DFT results

Task: estimate the r2SCAN meta-GGA result for YMn4S8 (space group R-3m).
Answer: average Bader charge of Y 2.05 e, average Bader charge of Mn 1.34 e and average Bader charge of S -0.93 e